First-principles data

With r2SCAN, we obtain for Ag5Cu (Amm2, #38) a unit cell volume of 197.1 Å³ and a number of formula units Z of 2.